First-principles data

With HSE06, we obtain for AlMnAg$_{2}$S$_{4}$ in No. 5 (remark: another spin order may be lower) a magnetic moment of 4.0 μB/formula unit.
With PBEsol, we obtain for Fe$_5$Co$_2$Pd in No. 119 (remark: another spin order may be lower) a net magnetic moment of 16.76 μB/formula unit.
Calculations on Ba$_5$Ni$_5$Sb in No. 187 with PBE yield a net magnetic moment of 0.00 μB/formula unit.
Calculations on W$_2$NiPt$_3$ in No. 25 with r2SCAN yield a net magnetic moment of 0.00 μB/formula unit.
Calculations on Co$_2$CuSn in No. 38 with PBEsol (remark: another spin order may be lower) yield a total moment μ$_{tot}$ of 1.14 μB per formula unit.
Calculations on CrF2 in P21/c with LDA (VWN)+U (remark: other calculations of this phase find no net moment) yield a net magnetisation per formula unit of 4.00 Bohr magnetons.
Calculations on Ba$_2$AsCl in No. 166 with r2SCAN+rVV10 yield a magnetic moment per formula unit of 0.00 μB.
Calculations on Lu$_8$Y$_7$MnO$_{24}$ in No. 12 with r2SCAN0 (remark: the magnetic order is undecided) yield a net magnetic moment of 4.0 μB per formula unit.
Calculations on T1-pentamolybdenum trisilicide with r2SCAN+rVV10 yield a magnetic moment of 0.00 μB/formula unit.
With WC, we obtain for CoPd in No. 166 a total magnetic moment per formula unit of 2.20 μB.
Calculations on FeNiIr$_2$ in No. 139 with r2SCAN yield a net moment of 0.00 μB/formula unit.
With PBE, we obtain for L10 NiPt a magnetic moment per formula unit of 1.10 μB.
Calculations on LiCrS$_2$ in No. 141 with r2SCAN+rVV10 yield a net magnetic moment of 0.00 μB/formula unit.
With r2SCAN+rVV10, we obtain for Mn$_2$TaAs$_2$F$_3$ in No. 38 a magnetic moment per formula unit of 0.00 μB.
Calculations on Y$_{2}$CaSrO$_{5}$ in No. 63 with PBE yield a total moment μ$_{tot}$ of 0.00 μB per formula unit.
With PBEsol, we obtain for FePd2Ag in P4/mmm (remark: other calculations of this phase find no net moment) a magnetic moment of 3.51 μB per formula unit.